rutile TiO2 (P42/mnm) by HSE06+BSE -> refractive index at 589 nm with excitons 2.724 [experiment: refractive index = 2.903 (rutile, at 589 nm, higher of two principal indices)]